DFT results

We ran r2SCAN on Yb3Cu6Sn5 [Immm] and found that its minimum Cu–Sn interatomic distance is 2.59 angstrom and its minimum Yb–Cu interatomic distance is 3.08 angstrom.
We ran r2SCAN on Ca2YSbO6 [R3] and found that its minimum Sb–O interatomic distance is 1.98 angstrom, its minimum Y–O interatomic distance is 2.19 angstrom and its minimum Ca–O interatomic distance is 2.31 angstrom.
We ran r2SCAN+U on SrAmHfTiO6 [F-43m] and found that its minimum Ti–O interatomic distance is 1.96 angstrom, its minimum Hf–O interatomic distance is 2.06 angstrom, its minimum Am–O interatomic distance is 2.84 angstrom and its minimum Sr–O interatomic distance is 2.84 angstrom.
We ran r2SCAN on Sr2Ca2Mg3 [Cmmm] and found that its minimum Ca–Mg interatomic distance is 3.44 angstrom and its minimum Sr–Mg interatomic distance is 3.60 angstrom.
We ran r2SCAN on TiNb [P4/nmm] and found that its closest Nb–Nb contact distance is 2.81 angstrom and its minimum Ti–Nb interatomic distance is 2.84 angstrom.
When Au2Bi [I4/mmm] is calculated with r2SCAN, the closest Au–Au contact distance is 2.87 angstrom and the minimum Au–Bi interatomic distance is 3.14 angstrom.
We ran r2SCAN+rVV10 on Ba3Ni [Cmmm] and found that its minimum Ba–Ni interatomic distance is 3.01 angstrom.
When UCoAs2 [P4/nmm] is calculated with r2SCAN, the minimum Co–As interatomic distance is 2.41 angstrom, the closest As–As contact distance is 2.84 angstrom and the minimum U–As interatomic distance is 2.98 angstrom.